Calculated properties

crystal, symmetry, method, cell volume V (Z = 2) [Å³], volume per atom [Å³]
Dy4Se7, Pc, r2SCAN, 529.8, 24.08